When Sr3Ga2Ge2 (Immm) is calculated with DFT (r2SCAN), the ε2^inter(0.5 eV) is 3.3, the ε2^inter(0.75 eV) is 3.3, the ε2^inter(1 eV) is 10, the ε2^inter(1.25 eV) is 12, the ε2^inter(1.5 eV) is 11 and the ε2^inter(2 eV) is 14.
We ran r²SCAN+rVV10 on TiTaSe (P4/nmm) and found that its ε2^inter(3 eV) is 14 and its ε2^inter(5 eV) is 10.
We ran DFT (r2SCAN) on YScRuPd (F-43m) and found that its ε2^inter(0.5 eV) is 89, its ε2^inter(0.75 eV) is 54, its ε2^inter(1 eV) is 40, its ε2^inter(1.25 eV) is 26, its ε2^inter(1.5 eV) is 19 and its ε2^inter(2 eV) is 11.
When AgSb (Cmcm) is calculated with r²SCAN+rVV10, the ε2^inter(0.5 eV) is 96, the ε2^inter(0.75 eV) is 46, the ε2^inter(1 eV) is 32, the ε2^inter(1.25 eV) is 23, the ε2^inter(1.5 eV) is 17 and the ε2^inter(2 eV) is 17.
We ran DFT (r2SCAN) on LaRhCu (Imma) and found that its ε2^inter(0.5 eV) is 49, its ε2^inter(0.75 eV) is 45, its ε2^inter(1 eV) is 45, its ε2^inter(1.25 eV) is 39, its ε2^inter(1.5 eV) is 29 and its ε2^inter(2 eV) is 21.
When Hf3N2 (R3m) is calculated with DFT (r2SCAN), the ε2^inter(3 eV) is 8.0 and the ε2^inter(5 eV) is 7.1.
We ran DFT (r2SCAN) on Hf4Bi2AsP (P-3m1) and found that its ε2^inter(0.5 eV) is 55, its ε2^inter(0.75 eV) is 43, its ε2^inter(1 eV) is 34, its ε2^inter(1.25 eV) is 28, its ε2^inter(1.5 eV) is 23 and its ε2^inter(2 eV) is 15.
We ran DFT (r2SCAN) on Hf3NiIr2ZnGa2 (Amm2) and found that its ε2^inter(3 eV) is 18 and its ε2^inter(5 eV) is 14.